Calculated properties

Formula; Space group; System; Functional; Remark; Result
AuCd; P6₃/mmc, No. 194; -; PBE; -; "electronic DOS in a window of about ±0.2 eV centered on the Fermi energy 0.265 states/eV per atom; average band velocity magnitude at EF 11.29 10⁵ m/s"
WSi; Pm3̄m, No. 221; -; PBEsol; -; "electronic DOS in a window of about ±0.2 eV centered on the Fermi energy 1.083 states/eV per atom; average band velocity magnitude at EF 4.761 10⁵ m/s; isotropically averaged Drude plasma energy 8.159 eV; ρ0λ averaged over transport directions 4.390 10⁻¹⁶ Ω m²"
YGa₂; P6/mmm, No. 191; at 2 GPa; vdW-DF-C09; -; "electronic DOS in a window of about ±0.2 eV centered on the Fermi energy 0.465 states/eV per atom; average band velocity magnitude at EF 5.847 10⁵ m/s"
delta-AuSn; P6₃/mmc, No. 194; -; PW91; -; "electronic DOS in a window of about ±0.2 eV centered on the Fermi energy 0.341 states/eV per atom; average band velocity magnitude at EF 11.43 10⁵ m/s"
rocksalt SnAs; Fm3̄m, No. 225; +1% uniaxial strain along [001]; PBE; -; "electronic DOS in a window of about ±0.2 eV centered on the Fermi energy 0.333 states/eV per atom; average band velocity magnitude at EF 14.33 10⁵ m/s; E_strain 1.029 meV atom⁻¹; uniaxial tensile stress (negative in compression) 1.326 GPa"
WMoN; R3m, No. 160; -; r2SCAN; -; "electronic DOS in a window of about ±0.2 eV centered on the Fermi energy 0.524 states/eV per atom; average band velocity magnitude at EF 3.997 10⁵ m/s; isotropically averaged Drude plasma energy 4.544 eV; bare in-plane plasma frequency ωp,ab 4.876 eV; c-axis Drude plasma frequency 3.794 eV; ρ0λ averaged over transport directions 11.11 10⁻¹⁶ Ω m²"
D03 Cu₃Al; -; -; PBE; -; "electronic DOS in a window of about ±0.2 eV centered on the Fermi energy 0.277 states/eV per atom; average band velocity magnitude at EF 11.64 10⁵ m/s"
SnP₃; R3̄m, No. 166; -; PBE+rVV10L; -; electronic DOS in a window of about ±0.2 eV centered on the Fermi energy 0.236 states/eV per atom
CSi₇; P3m1, No. 156; -; LDA; -; electronic DOS in a window of about ±0.2 eV centered on the Fermi energy 0.114 states/eV per atom
Hf₂VN₃; P3̄m1, No. 164; -; PBEsol; doubtful; "electronic DOS in a window of about ±0.2 eV centered on the Fermi energy 0.471 states/eV per atom; VRH shear modulus G 172.2 GPa; Young's modulus (Voigt–Reuss–Hill average) 431.7 GPa; elastic stiffness c11 500.8 GPa; elastic stiffness c12 158.1 GPa; elastic stiffness c13 210.4 GPa"
A15 V₃Ge; -; -; PBEsol; -; electronic DOS in a window of about ±0.2 eV centered on the Fermi energy 1.478 states/eV per atom
LaIn₃; Pm3̄m, No. 221; +1.5% uniaxial strain along [110]; PBE+D3(BJ); -; "electronic DOS in a window of about ±0.2 eV centered on the Fermi energy 0.527 states/eV per atom; E_strain 1.641 meV atom⁻¹; uniaxial tensile stress (negative in compression) 1.231 GPa"